DFT results

Calculations on Sc5Mg4Pt4 (space group No. 87) with r2SCAN meta-GGA yield a formation energy of -0.88 eV per atom. With r2SCAN meta-GGA, we obtain for BaCa2LaRh (space group No. 123) a plasma frequency of 2.45 eV, a rms Fermi velocity of 3.21 ×10⁵ m/s, a resistivity times mean free path of 28.1 ×10⁻¹⁶ Ω m², a lowest plasma frequency of 2.35 eV, a highest plasma frequency of 2.66 eV and a resistivity times mean free path along best axis of 25.5 ×10⁻¹⁶ Ω m².